{"formula": "pyrite-type RhTe2", "xc": "DFT-r2SCAN", "elastic stiffness constant C11 [GPa]": 197, "elastic stiffness constant C12 [GPa]": 56.5, "elastic stiffness constant C44 [GPa]": 46.9}
{"formula": "La2CuTiO6", "sg": "No. 13", "xc": "DFT-HSE06", "cell volume per atom [Å³/atom]": 13}
{"formula": "As2S3", "sg": "No. 12", "xc": "r²SCAN+rVV10", "ΔE_hull [meV/atom]": 61, "cohesion energy [eV/atom]": 3.18, "density ρ [g/cc]": 3.75, "experiment": "As2S3 (auripigment (orpiment), P21/c): density 3.49 g/cm³; As2S3 (phase not stated): cohesive energy 3.32 eV per atom (heats of formation)"}
{"formula": "K3Sc2PaSe6", "sg": "No. 12", "xc": "r²SCAN+rVV10", "E_form [eV/atom]": -1.8}
{"formula": "Sc5Pd2", "sg": "Cccm", "xc": "DFT-r2SCAN", "optical absorption per unit volume of a small spherical particle in water between 400 and 700 nm [μm²/μm³]": 21, "optical absorption per unit volume of a small spherical particle in water between 700 and 1350 nm [μm²/μm³]": 4.8}
{"formula": "Hf2GeAs3", "sg": "No. 115", "case": "neutral As vacancy (5-fold site), 24-atom supercell, referenced to the pure elements", "xc": "DFT (LDA)", "remark": "doubtful: it includes the strain energy of another functional's geometry", "E_f [eV]": 2.9}
{"formula": "SrLaAgS3", "sg": "No. 63", "xc": "r²SCAN+rVV10", "conduction-band effective mass along a [m_0]": 0.62, "electron effective mass along b [m_0]": 1.3, "electron effective mass along the c axis [m_0]": 1.5}
{"formula": "AuPb2", "sg": "I4/mcm", "xc": "DFT-r2SCAN", "Drude plasma energy ħΩ_p [eV]": 5.77, "root-mean-square Fermi velocity [×10⁵ m/s]": 9.91, "product of electrical resistivity ρ and carrier mean free path λ [×10⁻¹⁶ Ω m²]": 15.1, "smallest principal plasma frequency [eV]": 5.42, "maximum plasma frequency [eV]": 5.93, "product of bulk resistivity and mean free path (ρ_0λ) along the optimal axis [×10⁻¹⁶ Ω m²]": 14.3}
{"formula": "W3MoTe4Se4", "sg": "No. 156", "xc": "r²SCAN+rVV10", "ΔE_hull [meV/atom]": 42, "cohesion energy [eV/atom]": 4.70, "density ρ [g/cc]": 8.85, "E_form (SOC) [eV/atom]": -0.348}
{"formula": "Mg4Rh7As6", "sg": "Im-3m", "xc": "DFT-r2SCAN", "bulk elastic modulus [GPa]": 149}
{"formula": "InAs(110) with a Sc overlayer", "xc": "DFT-r2SCAN", "specific interfacial energy [J m-2]": -3.04}
{"formula": "CrFe6Al5", "sg": "No. 65", "xc": "DFT-r2SCAN", "remark": "metallic, and in good metals electrons carry most of the heat", "bulk/shear modulus ratio": 1.49, "speed of longitudinal sound waves [km s⁻¹]": 6.01, "transverse sound velocity [km s⁻¹]": 3.58, "average sound velocity [km s⁻¹]": 3.96, "characteristic Debye temperature Θ [K]": 509, "theoretical minimum κ_L [W/m·K]": 1.4}